DFT results

compound & space group & case & functional & electronic heat capacity coefficient γ [mJ/(mol K²)] \\
\hline
TiNi2 & Fd-3m & - & PBEsol+DMFT & 11.415 \\
SrRhCoAs2 & I-4m2 & - & PBEsol+DMFT & 13.365 \\
Ti$_4$C$_3$Si & Pmm2, No. 25 & - & PBEsol+DMFT & 8.296 \\
Au$_5$Ru$_4$ & I4/mmm, No. 139 & - & PBEsol+DMFT & 28.737 \\
TiRhCoZn & F-43m & at 20 GPa & PBEsol+DMFT & 1.436 \\
Y6FeSn2 & P-62m & (10-10) surface, 7.0 Å film & PBEsol+DMFT & 19.377 \\
VWS2Se2 & Cm & - & PBEsol+DMFT & 8.418 \\
L10 CoPt & P4/mmm & +4.5% biaxial strain in the (001) plane & PBEsol+DMFT & 56.68 \\